First-principles data

- Ga2 P1 Se1 (P63/mmc, hexagonal): r²SCAN+rVV10 cell volume V (Z = 4) 358.4 Å³
- Gd1 Li1 Pt4 (F-43m, cubic): r2SCAN conventional cell volume 427.0 Å³, number of atoms in the cell 24, volume per atom 17.79 Å³
- L10 NiFe: PBEsol volume of the conventional unit cell 21.55 Å³, number of formula units Z 1, volume per atom 10.78 Å³
- MnP-type vanadium monosulfide: LDA cell volume V 102.3 Å³, number of atoms in the cell 8
- Sc4GaN2S (P-6m2): r2SCAN unit cell volume 120.7 Å³, number of atoms in the cell 8
- theta-CuGa2 (P4/mmm, tetragonal): LDA unit cell volume (Z = 1) 44.03 Å³, volume per atom 14.68 Å³
- Rh2O3(II)-type iron(III) oxide (Pbcn, orthorhombic): rigid-ion Morse (force field) unit cell volume (20 atoms) 184.5 Å³
- Pt1 Si2 Ti1 (Pmmm, orthorhombic): PBEsol unit cell volume (4 atoms) 55.69 Å³, volume per atom 13.92 Å³
- C2 Ga1 Ge1 Zr4 (P-6m2, hexagonal): HSE03 cell volume (Z = 1) 133.4 Å³, volume per atom 16.67 Å³
- Hf5Zn4Al (P4/mmm): HSE12s unit cell volume (10 atoms) 182.8 Å³
- Mn1 Pb1 (P213, cubic): PBEsol unit cell volume (Z = 4) 155.6 Å³, volume per atom 19.45 Å³
- Ag2 As1 I1 Pb1 (P3m1, trigonal): SCAN unit-cell volume (5 atoms) 138.2 Å³, volume per atom 27.64 Å³
- As1 Pd1 Sr1 (P63/mmc, hexagonal): r2SCAN unit-cell volume (Z = 2) 142.5 Å³
- Al2 O6 Sr1 Ti1 (R32, rhombohedral): r2SCAN conventional cell volume (hexagonal axes) 302.1 Å³, number of atoms in the cell 30
- Ge1 Si3 Ta1 Ti3 (Pm, monoclinic): vdW-DF-cx unit cell volume (Z = 1) 121.2 Å³
- As3 Ir2 La2 P1 Ru2 (C2, monoclinic): HISS cell volume 372.1 Å³, number of atoms in the cell 20, volume per atom 18.60 Å³